First-principles data

## BaGe (Cmcm)
r2SCAN results
share of sunlight that a flat surface absorbs: 60 %
plasmonic quality −ε1/ε2 at 800 nm: 0.00
reflectance at 800 nm: 36 %
transmittance of daylight through a film 10 nm thick: 33 %

## LiAuZn (P3m1)
r2SCAN results
share of sunlight that a flat surface absorbs: 26 %
plasmonic quality −ε1/ε2 at 300 nm: 0.27
reflectance at 300 nm: 42 %
transmittance of daylight through a film 10 nm thick: 25 %
contrast of the reflectance between polarisations at 300 nm: 29 points

## Pt3Si (I4/mcm)
r2SCAN results
share of sunlight that a flat surface absorbs: 43 %
plasmonic quality −ε1/ε2 at 633 nm: 0.00
reflectance at 633 nm: 56 %
transmittance of daylight through a film 10 nm thick: 18 %
contrast of the reflectance between polarisations at 633 nm: 7 points
mean ε2 of the transitions between bands from 800 to 2500 nm: 37.6

## Lu2RuCF2 (Immm)
r2SCAN+rVV10 results
share of sunlight that a flat surface absorbs: 58 %
plasmonic quality −ε1/ε2 at 633 nm: 0.00
reflectance at 633 nm: 37 %
contrast of the reflectance between polarisations at 633 nm: 12 points

## Ba2MgGa3 (Cm)
r2SCAN results
share of sunlight that a flat surface absorbs: 46 %
plasmonic quality −ε1/ε2 at 300 nm: 0.84
reflectance at 300 nm: 58 %
transmittance of daylight through a film 10 nm thick: 19 %
contrast of the reflectance between polarisations at 300 nm: 14 points

## AcAl2 (P63/mmc)
r2SCAN results
share of sunlight that a flat surface absorbs: 34 %
plasmonic quality −ε1/ε2 at 250 nm: 1.58
reflectance at 250 nm: 71 %
contrast of the reflectance between polarisations at 250 nm: 1 points

## Y2ScSi2 (P4/mbm)
r2SCAN results
share of sunlight that a flat surface absorbs: 52 %
plasmonic quality −ε1/ε2 at 633 nm: 0.00
reflectance at 633 nm: 46 %
contrast of the reflectance between polarisations at 633 nm: 2 points
ratio of the second-greatest to the greatest of the three principal plasma energies: 1

## Li2Mg2In (R-3m)
r2SCAN results
share of sunlight that a flat surface absorbs: 28 %
plasmonic quality −ε1/ε2 at 250 nm: 3.06
reflectance at 250 nm: 79 %
transmittance of daylight through a film 10 nm thick: 17 %

## orthorhombic CuSe2
r2SCAN+rVV10 results
share of sunlight that a flat surface absorbs: 52 %
plasmonic quality −ε1/ε2 at 633 nm: 0.00
reflectance at 633 nm: 30 %

## NaCu4Sb2 (R-3m)
r2SCAN results
share of sunlight that a flat surface absorbs: 51 %
plasmonic quality −ε1/ε2 at 555 nm: 0.00
reflectance at 555 nm: 45 %
transmittance of daylight through a film 10 nm thick: 31 %
contrast of the reflectance between polarisations at 555 nm: 2 points
ratio of the second-greatest to the greatest of the three principal plasma energies: 1

## Sc2Ni2Sn (P4/mbm)
r2SCAN results
share of sunlight that a flat surface absorbs: 40 %
plasmonic quality −ε1/ε2 at 633 nm: 0.06
reflectance at 633 nm: 57 %
transmittance of daylight through a film 10 nm thick: 24 %
contrast of the reflectance between polarisations at 633 nm: 0 points
ratio of the second-greatest to the greatest of the three principal plasma energies: 0.50

## LiCaBi2I (P4/nmm)
r2SCAN+rVV10 results
share of sunlight that a flat surface absorbs: 36 %
plasmonic quality −ε1/ε2 at 633 nm: 3.17
reflectance at 633 nm: 69 %
transmittance of daylight through a film 10 nm thick: 76 %
contrast of the reflectance between polarisations at 633 nm: 67 points